First-principles data

According to strained cells' levels (r2SCAN, without spin-orbit coupling), chalcopyrite AgGaS2 (I-42d) has a conduction-band deformation potential of 6.0 eV. At the strained cells' levels (r2SCAN, without spin-orbit coupling) level, ullmannite-type BiIrSe shows a conduction-band deformation potential of 4.4 eV.